Simulation summary

B1 strontium selenide (under uniaxial strain of +1.5% in the [001] direction, other dimensions fixed) was studied in GGA-PBEsol, where its ⟨dNN⟩ equals 3.098 Å, its shortest Se–X distance (X in the first shell) equals 3.098 Å and its largest Se–ligand distance in the first coordination shell equals 3.144 Å.